PBEsol+D3(BJ)-ATM+SOC predicts that Sb<sub>2</sub>InSn [No. 123] ((001)-plane biaxial strain: -2%) has an average in-plane normal stress (+ tensile, − compressive) of -4.134 GPa.

r²SCAN gives La<sub>4</sub>Pt<sub>2</sub>Pd<sub>2</sub>As<sub>3</sub>P [No. 5] ((001)-plane biaxial strain: -2%) an average in-plane normal stress (+ tensile, − compressive) of -5.816 GPa.

PBEsol gives Al<sub>3</sub>B<sub>2</sub>Sb<sub>5</sub> [No. 119] (under biaxial strain of -4.5% in the (001) plane, other dimensions fixed) an average in-plane normal stress (+ tensile, − compressive) of -8.387 GPa.